sodium-doped SnS with a dopant concentration of 10^19.6 cm⁻³, annealed at 350 °C after growth at 500 °C, an anion share of 1 and a hydrogen partial pressure of 10^−4 bar by r²SCAN (remark: hydrogen from H2 or its compound with the anion, whichever gives it the lower chemical potential) -> log₁₀(p/cm⁻³) 20.08, log10 of the number of compensating elementary charges per cm³ 13.6, log₁₀ of the solute saturation concentration in cm⁻³ 20.48, dopant supersaturation -0.252 eV
LaBi₂Te₂I₅ (Pm, monoclinic) by HSE06 with spin-orbit coupling -> Eg (HSE06+SOC) 0.50 eV, HSE06 spin splitting at the valence band maximum 193 meV, Rashba parameter at the valence band maximum (HSE06) 2.10 eV Å, single-axis spin fraction at the valence band edge in HSE06 58 %, overall single-axis fraction of the VBM spin texture (HSE06) 56 %, HSE06 spin splitting at the conduction band minimum 276 meV